At the r2SCAN meta-GGA level, WCoP (Pnma) shows a net moment of 0.00 μB per formula unit.

According to r2SCAN meta-GGA, Be4ScTe6 (P-3m1) has a net moment of 0.00 μB per formula unit.

At the r2SCAN meta-GGA level, CsVN2 (Fd-3m) shows a net moment of 0.00 μB per formula unit.

At the r2SCAN meta-GGA level, Nb₂MoO₃ (P4/mmm, No. 123) shows a net moment of 0.00 μB per formula unit.

At the RPBE level, CoCuRh4O8 (F-43m) (remark: another spin order may be lower) shows a net moment of 3.40 μB per formula unit.

At the r2SCAN meta-GGA level, KTlAlF₅ (Amm2, No. 38) shows a net moment of 0.00 μB per formula unit.

According to DFT (PBEsol), KTiS₂ (R3̄m, No. 166) has a net moment of 0.00 μB per formula unit.

According to r²SCAN+D4, cadmium metavanadate (Cmce, No. 64) has a net moment of 0.00 μB per formula unit.

According to r2SCAN meta-GGA, CdGa₄P₄S (R3m, No. 160) has a net moment of 0.00 μB per formula unit.

According to r2SCAN meta-GGA, CdCr₂S₃ (Cc, No. 9) has a net moment of 8.00 μB per formula unit.

At the MS2 level, MnFeCoNi (Pmmm, No. 47) (remark: another spin order may be lower) shows a net moment of 1.08 μB per formula unit.

At the r2SCAN meta-GGA level, Mg₂Pt₅Ge (Cmmm, No. 65) shows a net moment of 0.00 μB per formula unit.